Computed values

strontium diselenite (SrSe2O5) (P-1, no. 2) was studied in DFT-r2SCAN, where its vibrational entropy at 50 K equals 20.8 J/(mol K), its vibrational entropy at 100 K equals 63.2 J/(mol K), its vibrational entropy at 200 K equals 137.6 J/(mol K), its vibrational entropy at 298 K equals 195.2 J/(mol K), its vibrational entropy at 600 K equals 315.2 J/(mol K) and its vibrational entropy at 1000 K equals 412.0 J/(mol K).
MgZrN2 (I41/amd) was studied in DFT-r2SCAN, where its vibrational entropy at 50 K equals 2.4 J/(mol K), its vibrational entropy at 100 K equals 12.4 J/(mol K), its vibrational entropy at 200 K equals 40.8 J/(mol K), its vibrational entropy at 298 K equals 68.0 J/(mol K), its vibrational entropy at 600 K equals 128.0 J/(mol K) and its vibrational entropy at 1000 K equals 176.4 J/(mol K).
UCuBa2O6 (I4/m, no. 87) was studied in DFT-r2SCAN, where its vibrational entropy at 50 K equals 30 J/(mol K), its vibrational entropy at 100 K equals 90 J/(mol K), its vibrational entropy at 200 K equals 195 J/(mol K), its vibrational entropy at 298 K equals 274 J/(mol K), its vibrational entropy at 600 K equals 433 J/(mol K) and its vibrational entropy at 1000 K equals 557 J/(mol K).
CaMn(CO3)2 (R-3) was studied in r2SCAN+U, where its vibrational entropy at 50 K equals 11 J/(mol K), its vibrational entropy at 100 K equals 45 J/(mol K), its vibrational entropy at 200 K equals 117 J/(mol K), its vibrational entropy at 298 K equals 174 J/(mol K), its vibrational entropy at 600 K equals 303 J/(mol K) and its vibrational entropy at 1000 K equals 415 J/(mol K).
Within r2SCAN+rVV10, CoK2Se2 (Ibam, no. 72) is found to have a vibrational entropy at 50 K of 29.5 J/(mol K), a vibrational entropy at 100 K of 81.0 J/(mol K), a vibrational entropy at 200 K of 154.5 J/(mol K), a vibrational entropy at 298 K of 201.5 J/(mol K), a vibrational entropy at 600 K of 287.0 J/(mol K) and a vibrational entropy at 1000 K of 350.5 J/(mol K).
MgCaK2Sb2 (P-4m2, no. 115) was studied in r2SCAN+rVV10, where its vibrational entropy at 50 K equals 38.4 J/(mol K), its vibrational entropy at 100 K equals 101.4 J/(mol K), its vibrational entropy at 200 K equals 189.6 J/(mol K), its vibrational entropy at 298 K equals 246.0 J/(mol K), its vibrational entropy at 600 K equals 348.6 J/(mol K) and its vibrational entropy at 1000 K equals 424.8 J/(mol K).
Within DFT-r2SCAN, ε-Ti2N (P42/mnm) is found to have a vibrational entropy at 50 K of 1.2 J/(mol K), a vibrational entropy at 100 K of 8.4 J/(mol K), a vibrational entropy at 200 K of 30.9 J/(mol K), a vibrational entropy at 298 K of 51.6 J/(mol K), a vibrational entropy at 600 K of 96.6 J/(mol K) and a vibrational entropy at 1000 K of 133.2 J/(mol K).
Nb10Si6C (P-31m, no. 162) was studied in DFT-r2SCAN, where its vibrational entropy at 50 K equals 17 J/(mol K), its vibrational entropy at 100 K equals 94 J/(mol K), its vibrational entropy at 200 K equals 265 J/(mol K), its vibrational entropy at 298 K equals 401 J/(mol K), its vibrational entropy at 600 K equals 675 J/(mol K) and its vibrational entropy at 1000 K equals 886 J/(mol K).
Within DFT-r2SCAN, tetragonal chalcocite (dicopper sulfide) (Cu2S) is found to have a vibrational entropy at 50 K of 12.6 J/(mol K), a vibrational entropy at 100 K of 37.8 J/(mol K), a vibrational entropy at 200 K of 77.4 J/(mol K), a vibrational entropy at 298 K of 104.1 J/(mol K), a vibrational entropy at 600 K of 154.5 J/(mol K) and a vibrational entropy at 1000 K of 192.6 J/(mol K). As measured, Cu2S (chalcocite, P21/c) has a standard entropy of 120.9 J/(mol K) (298.15 K).
Within r2SCAN+rVV10, PrBr3 (P63/m) is found to have a vibrational entropy at 50 K of 24.8 J/(mol K), a vibrational entropy at 100 K of 69.2 J/(mol K), a vibrational entropy at 200 K of 130.4 J/(mol K), a vibrational entropy at 298 K of 168.4 J/(mol K), a vibrational entropy at 600 K of 237.2 J/(mol K) and a vibrational entropy at 1000 K of 288.0 J/(mol K). In experiments on it, the standard entropy is 192.4 J/(mol K) (298.15 K).
Within DFT-r2SCAN, Y4C7 (P2_1/c, no. 14) is found to have a vibrational entropy at 50 K of 12 J/(mol K), a vibrational entropy at 100 K of 52 J/(mol K), a vibrational entropy at 200 K of 139 J/(mol K), a vibrational entropy at 298 K of 211 J/(mol K), a vibrational entropy at 600 K of 365 J/(mol K) and a vibrational entropy at 1000 K of 493 J/(mol K).
Y3Gd5O12 (I2_12_12_1, no. 24) was studied in DFT-r2SCAN, where its vibrational entropy at 50 K equals 28 J/(mol K), its vibrational entropy at 100 K equals 108 J/(mol K), its vibrational entropy at 200 K equals 288 J/(mol K), its vibrational entropy at 298 K equals 440 J/(mol K), its vibrational entropy at 600 K equals 752 J/(mol K) and its vibrational entropy at 1000 K equals 998 J/(mol K).
Within r2SCAN+rVV10, Ca2SrTe3 (Immm, no. 71) is found to have a vibrational entropy at 50 K of 37.8 J/(mol K), a vibrational entropy at 100 K of 103.8 J/(mol K), a vibrational entropy at 200 K of 194.4 J/(mol K), a vibrational entropy at 298 K of 251.4 J/(mol K), a vibrational entropy at 600 K of 354.6 J/(mol K) and a vibrational entropy at 1000 K of 430.8 J/(mol K).
AlInMgSe4 (I-4, no. 82) was studied in r2SCAN+rVV10, where its vibrational entropy at 50 K equals 36.4 J/(mol K), its vibrational entropy at 100 K equals 92.4 J/(mol K), its vibrational entropy at 200 K equals 182.0 J/(mol K), its vibrational entropy at 298 K equals 243.6 J/(mol K), its vibrational entropy at 600 K equals 360.5 J/(mol K) and its vibrational entropy at 1000 K equals 448.7 J/(mol K).
Ga4B6O15 (R3, no. 146) was studied in DFT-r2SCAN, where its vibrational entropy at 50 K equals 12 J/(mol K), its vibrational entropy at 100 K equals 60 J/(mol K), its vibrational entropy at 200 K equals 192 J/(mol K), its vibrational entropy at 298 K equals 318 J/(mol K), its vibrational entropy at 600 K equals 628 J/(mol K) and its vibrational entropy at 1000 K equals 907 J/(mol K).
Within r2SCAN+rVV10, MnK2Te2 (Ibam, no. 72) is found to have a vibrational entropy at 50 K of 42.0 J/(mol K), a vibrational entropy at 100 K of 100.0 J/(mol K), a vibrational entropy at 200 K of 176.5 J/(mol K), a vibrational entropy at 298 K of 224.5 J/(mol K), a vibrational entropy at 600 K of 310.5 J/(mol K) and a vibrational entropy at 1000 K of 374.0 J/(mol K).
Within r2SCAN+rVV10, C8H12S2 (Cmce, no. 64) is found to have a vibrational entropy at 50 K of 29 J/(mol K), a vibrational entropy at 100 K of 73 J/(mol K), a vibrational entropy at 200 K of 147 J/(mol K), a vibrational entropy at 298 K of 211 J/(mol K), a vibrational entropy at 600 K of 389 J/(mol K) and a vibrational entropy at 1000 K of 579 J/(mol K).
V(PO4)F (C2/c) was studied in r2SCAN+U, where its vibrational entropy at 100 K equals 23.1 J/(mol K), its vibrational entropy at 200 K equals 67.2 J/(mol K), its vibrational entropy at 298 K equals 107.8 J/(mol K), its vibrational entropy at 600 K equals 203.0 J/(mol K) and its vibrational entropy at 1000 K equals 284.2 J/(mol K).
AlBaGeF (P4/nmm, no. 129) was studied in DFT-r2SCAN, where its vibrational entropy at 50 K equals 14.0 J/(mol K), its vibrational entropy at 100 K equals 43.6 J/(mol K), its vibrational entropy at 200 K equals 94.8 J/(mol K), its vibrational entropy at 298 K equals 130.8 J/(mol K), its vibrational entropy at 600 K equals 197.6 J/(mol K) and its vibrational entropy at 1000 K equals 248.0 J/(mol K).
Au3Rb3Sb2 (R-3m, no. 166) was studied in r2SCAN+rVV10, where its vibrational entropy at 50 K equals 123.2 J/(mol K), its vibrational entropy at 100 K equals 232.0 J/(mol K), its vibrational entropy at 200 K equals 360.8 J/(mol K), its vibrational entropy at 298 K equals 438.4 J/(mol K), its vibrational entropy at 600 K equals 576.8 J/(mol K) and its vibrational entropy at 1000 K equals 678.4 J/(mol K).
SnBe2SiAs4 (I-4, no. 82) was studied in DFT-r2SCAN, where its vibrational entropy at 50 K equals 18.4 J/(mol K), its vibrational entropy at 100 K equals 61.6 J/(mol K), its vibrational entropy at 200 K equals 142.4 J/(mol K), its vibrational entropy at 298 K equals 204.8 J/(mol K), its vibrational entropy at 600 K equals 332.0 J/(mol K) and its vibrational entropy at 1000 K equals 431.2 J/(mol K).
Within DFT-r2SCAN, gallium(III) phosphate (GaPO4) (C222_1, no. 20) is found to have a vibrational entropy at 50 K of 10.8 J/(mol K), a vibrational entropy at 100 K of 31.2 J/(mol K), a vibrational entropy at 200 K of 70.2 J/(mol K), a vibrational entropy at 298 K of 104.4 J/(mol K), a vibrational entropy at 600 K of 183.0 J/(mol K) and a vibrational entropy at 1000 K of 252.0 J/(mol K). When GaPO4 (trigonal, P3121) is measured, the standard entropy is 104 J/(mol K).
ZrCrCuS4 (Cm, no. 8) was studied in DFT-r2SCAN, where its vibrational entropy at 50 K equals 18.2 J/(mol K), its vibrational entropy at 100 K equals 59.5 J/(mol K), its vibrational entropy at 200 K equals 140.0 J/(mol K), its vibrational entropy at 298 K equals 199.5 J/(mol K), its vibrational entropy at 600 K equals 315.0 J/(mol K) and its vibrational entropy at 1000 K equals 403.2 J/(mol K).
Within r2SCAN+U, CrInSbO6 (P4_2nm, no. 102) is found to have a vibrational entropy at 50 K of 7.2 J/(mol K), a vibrational entropy at 100 K of 31.5 J/(mol K), a vibrational entropy at 200 K of 95.4 J/(mol K), a vibrational entropy at 298 K of 154.8 J/(mol K), a vibrational entropy at 600 K of 287.1 J/(mol K) and a vibrational entropy at 1000 K of 396.0 J/(mol K).